Calculated properties

- CdSnP₂(100)/AlAs(100), coincidence cell 2: DFT-HSE06 (remark: not checked against measurements) valence band offset Ev(CdSnP₂) − Ev(AlAs) 0.10 eV, conduction band offset Ec(CdSnP₂) − Ec(AlAs) -0.68 eV
- LiN₃ (space group R-3m, no. 166): DFT-PBEsol ρ_calc 1.873 g/cm^3, ⟨dNN⟩ 1.442 Å, length of lattice vector a 3.244 Å, cell length c 14.29 Å, mean distance between the lithium site and the 6 closest atoms 2.224 Å [measured: LiN3 (C2/m): density = 1.83 g/cm³ (298 K)]
- ZrNbTe₄ (space group C2/m, no. 12): r2SCAN+rVV10 electronic density of states N(EF) with SO coupling 0.55 per eV per atom
- ordered GaSb₀.₅P₀.₅ (space group P-4m2, no. 115), holes in the valence band: HSE06 with spin–orbit coupling maximum S²σ/τ at 300 K 5.2 ×10¹⁰ W/(m K² s), maximum S²σ/τ at 600 K 21 ×10¹⁰ W/(m K² s), maximum S²σ/τ at 900 K 48 ×10¹⁰ W/(m K² s)
- BaAg₆Se₄ (space group P-6m2, no. 187): DFT-r2SCAN interband contribution to ε2 at 0.5 eV 5.9, interband contribution to ε2 at 0.75 eV 5.2, interband contribution to ε2 at 1 eV 5.4, interband contribution to ε2 at 1.25 eV 5.4, interband contribution to ε2 at 1.5 eV 4.6, interband contribution to ε2 at 2 eV 4.2
- LaTeO (space group Cmce, no. 64): DFT-r2SCAN (remark: doubtful) optical constant n at 589 nm 3.179, Im(ñ) at 589 nm 1.660
- PtCu₁₅Zn₄ (space group P4/mmm, no. 123): DFT-r2SCAN electronic density of states N(EF) with SO coupling 0.29 per eV per atom, cohesive energy per atom with spin-orbit coupling (SOC) 3.56 eV/atom
- Na₄PtSc₃O₈ (space group C2/m, no. 12): r2SCAN shifted to the HSE06 gap calculated onset energy in excess of the band gap Eg 0.06 eV, energy at which direct absorption first reaches 10 per micrometre 2.55 eV, α at 589 nm (direct transitions only) 0.00 per μm, theoretical maximum power conversion efficiency of a 0.5 μm thick solar cell from direct absorption 7.6 %
- PbLa₂S₄ (space group I-42d, no. 122): DFT-r2SCAN average electron effective mass 0.69 m_e
- rhombohedral As₂Te₃: rVV10 lowest zone-center optical phonon frequency (negative if imaginary) -45.14 1/cm
- Sm₃CuSiS₇ (space group P6₃, no. 173): DFT-r2SCAN largest linear electro-optic coefficient 1.24 pm/V, largest product of the cubed refractive index and the Pockels coefficient 21.1 pm/V, largest n³r divided by the dielectric constant along the field 1.32 pm/V
- K₃Ni(CO₃)(PO₄) (space group Pmmn, no. 59): DFT-HSE06 calculated band-gap energy 5.61 eV